DFT results

Within r2SCAN + spin-orbit coupling, holes in thortveitite-type zinc diphosphate is found to have a Seebeck coefficient at 600 K (doping 1e+18 per cm³) of 654 μV/K, a Seebeck coefficient at 600 K (doping 1e+19 per cm³) of 456 μV/K, a Seebeck coefficient at 600 K (doping 1e+20 per cm³) of 261 μV/K and a Seebeck coefficient at 600 K (doping 1e+21 per cm³) of 96 μV/K.
SrZrO3(010) (Pnma) grown on BaTiO3(100) (Amm2) was studied in r2SCAN+rVV10, where its work of separation equals 3.10 J/m², its shortest distance across equals 1.92 Å and its interface dipole equals -2.85 eV.
Within HSE06 + spin-orbit coupling, electrons in Mg3Sn(CO3)4 (space group R32) is found to have a highest power factor over relaxation time (300 K) of 6.1 ×10¹⁰ W/(m K² s), a highest power factor over relaxation time (600 K) of 14 ×10¹⁰ W/(m K² s) and a highest power factor over relaxation time (900 K) of 19 ×10¹⁰ W/(m K² s).
Ag2F(01-11) (P-3m1) grown on Ni3P(110) (I-4) was studied in r2SCAN+rVV10, where its work of separation equals 1.63 J/m², its shortest distance across equals 2.06 Å and its contact potential equals -0.222 eV.
Pd2MnTe4 (space group I41/amd) was studied in BEEF-vdW, where its density of states within about 0.4 eV of the Fermi level equals 0.663 states/eV per atom, its spin polarisation near the Fermi level equals -12.64 % and its largest spin moment on one atom equals 3.094 μB.
Within DFT-HSE06, the point defect Ca_i in a-SiN1.333 (mean value for the sites sampled) (remark: this method missed its lab check in oxides; a learned potential made the glass; only 1 of 6 sites gave a value) is found to have a vertical level above valence band (charge +1 to +2) of -0.03 eV, a vertical level below conduction band (charge +1 to +2) of 3.95 eV, a vertical level above valence band (charge +1 to 0) of 3.00 eV and a vertical level below conduction band (charge +1 to 0) of 0.91 eV.
Within DFT-r2SCAN, Heusler MgNi2In is found to have an electrons per atom (filled shells, Ni 3d) of 9.0, a band centre from the Fermi level (filled shells, Ni 3d) of -1.67 eV, an electrons per atom (filled shells, In 5s) of 1.4, a band centre from the Fermi level (filled shells, In 5s) of -6.58 eV, an electrons per atom (filled shells, In 5p) of 3.0 and a band centre from the Fermi level (filled shells, In 5p) of -3.40 eV.
a-GeSbTe (atomic ratio Ge:Sb:Te = 11:12:77) was studied in r2SCAN+rVV10 (remark: a learned potential made the glass), where its density equals 5.683 g/cm³, its Young's modulus equals 20.464 GPa, its mean coordination equals 2.517, its mean bond length equals 2.796 Å and its formation energy equals 0.061 eV/atom.
TaTi3Sb2P2 (space group P3m1) was studied in DFT-HSE06, where its theoretical band gap equals 0.00 eV.
Ni2ScNbO6 (space group R3) was studied in r2SCAN+U, where its largest atomic moment equals 1.70 μB, its magnetisation equals 0.00 T and its lead of parallel spins over the best other order equals -3 meV per magnetic atom.
Er(OH)2Cl (space group P21/m) (for T = 300 K) was studied in r2SCAN+rVV10, where its frequency below which heat is carried in 100 nm grains (50%) equals 74 cm-1.
Within DFT-r2SCAN, NaGd4S5 (space group R-3m) is found to have a largest atomic moment of 7.04 μB, a magnetisation of 0.00 T, a size of the spin polarisation at Fermi level of 0.00 % and a lead of parallel spins over the best other order of -31 meV per magnetic atom.